Computed values

Calculations on Al4Si4Te3S (space group Pm, no. 6) with r2SCAN+rVV10 yield a formation energy of -0.39 eV/atom.
With DFT (r2SCAN), we obtain for double perovskite Sr2InOsO6 a theoretical band gap of 1.29 eV.
With DFT (r2SCAN), we obtain for LaCo2GaC (space group Cmcm) a plasma frequency of 2.12 eV, a rms Fermi velocity of 1.98 ×10⁵ m/s, a resistivity times mean free path of 24.6 ×10⁻¹⁶ Ω m², a lowest plasma frequency of 1.78 eV, a highest plasma frequency of 2.55 eV and a resistivity times mean free path along best axis of 18.9 ×10⁻¹⁶ Ω m².
Calculations on Y2P4O13 (space group C2/c, no. 15) with G0W0 from r2SCAN yield a theoretical excess of the least direct gap over the band gap by G0W0, before the exciton of 0.02 eV.